GaSe2 (space group Pm, No. 6) was studied in r2SCAN+rVV10 shifted to the HSE06 gap, where its index of refraction for b-polarized light (589 nm) equals 2.74, its index of refraction at 35° to the a-axis for a wavelength of 589 nm equals 2.86 and its RI at 589 nm (48° from the c axis) equals 3.44. CsSnI2Cl (space group Cm, No. 8) was studied in r2SCAN+rVV10 shifted to the HSE06 gap, where its refractive index along the c axis at 589 nm equals 2.30, its refractive index n along [100] at λ = 589 nm equals 3.16 and its index of refraction for b-polarized light (589 nm) equals 3.19. Within r2SCAN+rVV10 shifted to the HSE06 gap, C11H14Cl3NO6 (space group P21, No. 4) is found to have a RI at 589 nm (36° from the c axis) of 1.62, an index of refraction at 27° to the a-axis for a wavelength of 589 nm of 1.64 and an index of refraction for b-polarized light (589 nm) of 1.67. Within r2SCAN+rVV10 shifted to the HSE06 gap, TlCrSnS4 (space group Pm, No. 6) is found to have an index of refraction at 51° to the a-axis for a wavelength of 589 nm of 2.98, a RI at 589 nm (35° from the c axis) of 3.14 and an index of refraction for b-polarized light (589 nm) of 3.14. Within r2SCAN+rVV10 shifted to the HSE06 gap, Lu2Te5O13 (space group P-1, No. 2) is found to have a RI at 589 nm (41° from the c axis) of 2.13, a refractive index n at 22° from [010] (λ = 589 nm) of 2.16 and an index of refraction at 37° to the a-axis for a wavelength of 589 nm of 2.20. Within r2SCAN+rVV10 shifted to the HSE06 gap, NaB(OH)4 (space group P21/c, No. 14) is found to have a RI at 589 nm (31° from the c axis) of 1.47, an index of refraction at 54° to the a-axis for a wavelength of 589 nm of 1.49 and an index of refraction for b-polarized light (589 nm) of 1.50. As measured, NaB(OH)4 (P-1) has a refractive index of 1.439 (at 589 nm, least principal value). Within r2SCAN+rVV10 shifted to the HSE06 gap, TlAg2SbCl6 (space group R-3, No. 148) is found to have a no(589 nm) of 2.23 and a refractive index along the c axis at 589 nm of 2.27. C13H19NO (space group Cc, No. 9) was studied in r2SCAN+rVV10 shifted to the HSE06 gap, where its index of refraction at 29° to the a-axis for a wavelength of 589 nm equals 1.63, its index of refraction for b-polarized light (589 nm) equals 1.66 and its RI at 589 nm (25° from the c axis) equals 1.69. Within r2SCAN shifted to the HSE06 gap, Ag2AlSbS4 (space group P1, No. 1) is found to have a RI at 589 nm (36° from the c axis) of 2.84, an index of refraction at 51° to the a-axis for a wavelength of 589 nm of 2.91 and a refractive index n at 49° from [010] (λ = 589 nm) of 3.39. Within r2SCAN shifted to the HSE06 gap, LuZrF7 (space group P21, No. 4) is found to have a refractive index n along [100] at λ = 589 nm of 1.49, an index of refraction for b-polarized light (589 nm) of 1.49 and a RI (λ = 589 nm, ⊥ ab plane) of 1.50. Within r2SCAN shifted to the HSE06 gap, RbKSeO3 (space group P-3m1, No. 164) is found to have a no(589 nm) of 1.70 and a refractive index along the c axis at 589 nm of 1.60. Within r2SCAN shifted to the HSE06 gap, stannite Ag2ZnSnS4 is found to have a no(589 nm) of 2.58 and a refractive index along the c axis at 589 nm of 2.95. Na4CaU3N8 (space group R-3m, No. 166) was studied in r2SCAN shifted to the HSE06 gap, where its no(589 nm) equals 2.93 and its refractive index along the c axis at 589 nm equals 2.30. ZnAlBS4 (space group I-4, No. 82) was studied in r2SCAN shifted to the HSE06 gap, where its no(589 nm) equals 2.35 and its refractive index along the c axis at 589 nm equals 2.34. (NH4)2Cu2P6O18·8H2O (space group P-1) was studied in r2SCAN+rVV10 shifted to the HSE06 gap, where its refractive index n at 4° from [010] (λ = 589 nm) equals 1.51, its RI at 589 nm (56° from the c axis) equals 1.51 and its index of refraction at 30° to the a-axis for a wavelength of 589 nm equals 1.54. MgTiNi2Sb2 (space group I-42d, No. 122) was studied in r2SCAN shifted to the HSE06 gap, where its no(589 nm) equals 4.69 and its refractive index along the c axis at 589 nm equals 4.00. Na2HfGe2O7 (space group P-1, No. 2) was studied in r2SCAN shifted to the HSE06 gap, where its refractive index n at 16° from [010] (λ = 589 nm) equals 1.72, its RI at 589 nm (28° from the c axis) equals 1.74 and its index of refraction at 29° to the a-axis for a wavelength of 589 nm equals 1.76. Within r2SCAN shifted to the HSE06 gap, Cs2RbSrF5 (space group Immm, No. 71) is found to have a refractive index n along [100] at λ = 589 nm of 1.47, an index of refraction for b-polarized light (589 nm) of 1.46 and a refractive index along the c axis at 589 nm of 1.47. Within r2SCAN+rVV10 shifted to the HSE06 gap, RbCaZnBr5 (space group C2/c, No. 15) is found to have an index of refraction at 11° to the a-axis for a wavelength of 589 nm of 1.76, an index of refraction for b-polarized light (589 nm) of 1.77 and a RI at 589 nm (12° from the c axis) of 1.78. Within r2SCAN shifted to the HSE06 gap, BaUO2(PO4)F (space group P21/c, No. 14) is found to have an index of refraction for b-polarized light (589 nm) of 1.75, an index of refraction at 15° to the a-axis for a wavelength of 589 nm of 1.77 and a RI at 589 nm (18° from the c axis) of 1.82. AgSbTeO6 (space group P-31c, No. 163) was studied in r2SCAN shifted to the HSE06 gap, where its no(589 nm) equals 2.05 and its refractive index along the c axis at 589 nm equals 2.00. ZnNi2O4 (space group Cm, No. 8) was studied in r2SCAN+U shifted to the HSE06 gap, where its RI at 589 nm (15° from the c axis) equals 2.98, its index of refraction for b-polarized light (589 nm) equals 3.22 and its index of refraction at 16° to the a-axis for a wavelength of 589 nm equals 3.40. Within r2SCAN+rVV10 shifted to the HSE06 gap, C4H14Cl2N2O (space group C2/c, No. 15) is found to have a RI (λ = 589 nm, ⊥ ab plane) of 1.62, an index of refraction for b-polarized light (589 nm) of 1.64 and a refractive index n along [100] at λ = 589 nm of 1.66. KTl3F6 (space group P21/c, No. 14) was studied in r2SCAN shifted to the HSE06 gap, where its index of refraction for b-polarized light (589 nm) equals 1.74, its principal refractive index at 589 nm (axis nearly normal to the ab plane) equals 1.74 and its index of refraction at 10° to the a-axis for a wavelength of 589 nm equals 1.75. Cs5AsS4Br2 (space group Amm2, No. 38) was studied in r2SCAN+rVV10 shifted to the HSE06 gap, where its refractive index n along [100] at λ = 589 nm equals 1.84, its index of refraction for b-polarized light (589 nm) equals 1.82 and its refractive index along the c axis at 589 nm equals 1.82. HgZnPdF6 (space group P-31c, No. 163) was studied in r2SCAN shifted to the HSE06 gap, where its no(589 nm) equals 1.73 and its refractive index along the c axis at 589 nm equals 1.69. KZn2Cl5 (space group P21/m, No. 11) was studied in r2SCAN+rVV10 shifted to the HSE06 gap, where its index of refraction at 41° to the a-axis for a wavelength of 589 nm equals 1.63, its index of refraction for b-polarized light (589 nm) equals 1.64 and its RI at 589 nm (38° from the c axis) equals 1.67. Na2HfSi4O11 (space group C2/c) was studied in r2SCAN shifted to the HSE06 gap, where its refractive index n along [100] at λ = 589 nm equals 1.59, its RI (λ = 589 nm, ⊥ ab plane) equals 1.61 and its index of refraction for b-polarized light (589 nm) equals 1.61. SrZnOTe (space group P63mc) was studied in r2SCAN shifted to the HSE06 gap, where its no(589 nm) equals 2.56 and its refractive index along the c axis at 589 nm equals 2.29. Within r2SCAN shifted to the HSE06 gap+SOC, Sr2BiAlSe5 (space group Cmc21) is found to have a refractive index n along [100] at λ = 589 nm of 3.61, an index of refraction for b-polarized light (589 nm) of 3.43 and a refractive index along the c axis at 589 nm of 3.35. Within r2SCAN shifted to the HSE06 gap, SrZrF6 (space group Cmme, No. 67) is found to have a refractive index n along [100] at λ = 589 nm of 1.53, an index of refraction for b-polarized light (589 nm) of 1.55 and a refractive index along the c axis at 589 nm of 1.54. Within r2SCAN+rVV10 shifted to the HSE06 gap, Cs2Li2GeCl6 (space group C2/m, No. 12) is found to have an index of refraction at 4° to the a-axis for a wavelength of 589 nm of 1.79, an index of refraction for b-polarized light (589 nm) of 1.80 and a principal refractive index at 589 nm (axis nearly normal to the ab plane) of 1.83.